DFT results

compound & symmetry & theory & magnetic moment [μB per formula unit] \\
\hline
KCrSnO4 & Pm & DFT (r2SCAN) & 0.00 \\
Th$_{2}$Pd$_{6}$Be & Fm$\bar{3}$m & DFT (r2SCAN) & 0.00 \\